Calculated properties

With DFT (PBEsol), we obtain for Ba3Mn2O8 (R-3m) (+0.5% uniaxial strain along [0001]) (remark: doubtful) a harmonic average of the effective mass of holes over crystal directions of 4.505 mₑ.

With r2SCAN meta-GGA, we obtain for tetragonal SnAlK (P4/nmm) a net magnetization of 0.00 μ_B/atom.

Calculations on monoclinic Cu(NO3)2 (cupric nitrate) (P21/c) with r2SCAN meta-GGA yield a ΔEf of -0.34 eV atom⁻¹. In the lab, Cu(NO3)2 (phase not stated) shows a formation enthalpy of -0.348 eV/atom (298.15 K).

Calculations on monoclinic Ag3GdLi6 (C2/m) with r2SCAN meta-GGA yield a maximum local moment m_max of 7.26 Bohr magnetons, a μ_0M_s of 0.00 T, a Fermi-level spin polarization magnitude of 0.0 % and a FM stabilisation energy against the most favourable competing order of -5 meV per magnetic atom.

Calculations on tetragonal NbHfC2 (P4/mmm) with DFT (PBEsol) yield a near-Fermi-level density of states (DOS, window half-width ≈ 0.2 eV) of 0.297 states/eV per atom, a ⟨vF⟩ of 7.097 10⁵ m/s, a shear modulus (VRH average) of 207.3 GPa, a polycrystalline Young's modulus (Hill) of 501.7 GPa, an elastic tensor component C11 of 549.2 GPa and an elastic tensor component C12 of 193.1 GPa.

Calculations on tetragonal Re2NaO6 (P4/mmm) with DFT (PBEsol) yield a V/N of 12.1 A^3/atom.

Calculations on trigonal Fe3ReSi2 (P-3m1) with r2SCAN meta-GGA yield a V/N of 11.8 A^3/atom.

With a calculation of effective masses (r2SCAN on HSE06's structure, without spin-orbit coupling), we obtain for RhPS (Pca21) a splitting between the spin-up and spin-down valence band maxima of 0.00 eV.